First-principles data

formula; space group; case; functional; result
FeIr3(100) surface; Pm-3m, No. 221; terminated by 2 Ir over FeIr; DFT-r2SCAN; vacuum work function 5.31 eV
Ca2Pd2Ga3; C2/m, No. 12; -; DFT-r2SCAN; "avg. Bader vol. (Ca) 14.5 Å³; avg. Bader vol. (Pd) 24.3 Å³; avg. Bader vol. (Ga) 20.8 Å³"
FeCo3; P4/nmm, No. 129; -; DFT-r2SCAN; "shear elastic modulus 111 GPa; Young's modulus E 282 GPa; Poisson ratio (ν) 0.27; mass density 8.64 g/cm^3; K 202 GPa; universal anisotropy index A^U 0.86"
Ba(OCN)I; Pnma, No. 62; free carriers (electrons); r2SCAN + spin-orbit coupling; "thermopower S with 1e+18 carriers/cm³ at 900 K -675 uV/K; thermopower S with 1e+19 carriers/cm³ at 900 K -478 uV/K; thermopower S with 1e+20 carriers/cm³ at 900 K -288 uV/K; thermopower S with 1e+21 carriers/cm³ at 900 K -137 uV/K"
Y3SiN; Pm-3m; -; DFT-r2SCAN; "longitudinal wave velocity of the polycrystalline aggregate 6.220 km s⁻¹; aggregate shear-wave velocity V_S 3.709 km s⁻¹; Θ_D (elastic) 445.5 K"
SrPdSb; P-6m2, No. 187; -; r2SCAN+rVV10; "lightness (L*) 69; a* value 2; colour coordinate b* -12; chroma (C*_ab) 12"
Mg2ZnGa8; P4/mmm, No. 123; -; DFT-r2SCAN; "main component V_zz of the EFG tensor at Mg 0.25 ×10²¹ V/m²; η of the EFG at Mg 0.00; Mg NQCC (absolute value) 1.21 MHz; Mg NQR frequency ν_NQR (highest line) 0.364 MHz"
Sc2Te3; Fddd, No. 70; Sb_{Te}, site 32h at 0.12 0.37 0.54; DD-RSH-CAM; "ε(0/-) − E_v 0.00 eV; E_c − ε(0/-) 0.68 eV"
YSc3S6; P21/m, No. 11; -; r2SCAN shifted to the HSE06 gap; "n (λ = 589 nm, E at 5° to a) 2.95; refractive index along the b axis at 589 nm 3.02; 589 nm index of refraction with vibration direction nearly normal to (001) 3.03"
AgNbS3; Cmcm, No. 63; -; HSE06 + spin-orbit coupling; "electrical conductivity per relaxation time σ/τ of the undoped material at room temperature 0.0051 ×10¹⁸ per Ω m s; electrical conductivity per relaxation time σ/τ of the undoped material at 600 K 0.21 ×10¹⁸ per Ω m s; electrical conductivity per relaxation time σ/τ of the undoped material at 900 K 0.93 ×10¹⁸ per Ω m s"
NiAs-type MgTe; P63/mmc, No. 194; -; r2SCAN+rVV10; K_0 52 GPa
Ti3W; Fm-3m; neutral W vacancy, W-rich; DFT-r2SCAN; "energy of formation with atoms fixed at their unrelaxed positions 2.17 eV; change in total magnetization 1 μB"
ZrVSi; P4/nmm, No. 129; -; DFT-r2SCAN; K_0 153 GPa
RhSb3; Im-3; -; DFT-r2SCAN; "R at λ = 450 nm 57 %; R at λ = 550 nm 56 %; R at λ = 633 nm 56 %; R at λ = 650 nm 55 %"
ScCu2; P6/mmm; -; DFT-r2SCAN; theoretical bandgap 0.00 eV
YOF; Pnma, No. 62; at 300 K; DFT-r2SCAN; "50% thermal conductivity accumulation frequency 89 cm⁻¹; 90% thermal conductivity accumulation frequency 242 cm⁻¹"